[r²SCAN] Pd2Au6Sn (space group P4_2/mnm): EFG tensor eigenvalue Vzz for Pd = -4.82 ×10²¹ V/m², Pd quadrupolar asymmetry parameter ηQ = 0.72, Pd NQCC (absolute value) = 76.9 MHz, highest NQR transition frequency for Pd = 21.3 MHz, EFG tensor eigenvalue Vzz for Sn = 15.7 ×10²¹ V/m², Sn quadrupolar asymmetry parameter ηQ = 0.49
[r²SCAN+U shifted to the HSE06 gap] Li2GaVO4 (space group P-1): photon energy at which the direct absorption coefficient reaches 1 μm⁻¹ = 3.03 eV, theoretical E_onset − Eg = 0.08 eV, photon energy at which the direct absorption coefficient reaches 10 μm⁻¹ = 3.12 eV, 589 nm absorption coefficient due to k-conserving transitions = 0.00 per μm, η_max of an ideal 0.5 μm thick solar cell (direct transitions only) = 3.7 %
[r²SCAN] BaLaON (space group Pmc2_1): energy above hull (E_hull) = 85 meV/atom, E_coh per atom = 5.46 eV/atom, D_calc = 5.41 g/cc
[r²SCAN+rVV10 shifted to the HSE06 gap] CH7N3O4S (space group P2_1/c): refractive index in the long-wavelength limit = 1.59, optical dielectric constant = 2.53, n at 589 nm = 1.60, static electronic birefringence = 0.070, optical anisotropy Δn (589 nm) = 0.074, Abbe number = 63
[HSE] Ti2Ru4SnGe (space group P4/mmm): theoretical direct band gap = 0.74 eV, theoretical Eg^SOC = 0.71 eV
[r²SCAN] CmWN3 (space group Ama2): distance between the nearest tungsten and nitrogen atoms = 1.80 Å, dNN(Cm–N) = 2.34 Å
[PET-OMat-S (machine-learned potential)] Cr2PtAu5 (space group I4/mmm) (remark: without LO-TO splitting): maximum zone-center phonon frequency (no LO-TO splitting) = 190 1/cm
[r²SCAN with HSE06 band edges] Y2O2Te (space group I4/mmm), interstitial O, in the growth that favours it most (remark: further charges may be stable): defect formation energy E^f for a mid-gap Fermi level = 1.32 eV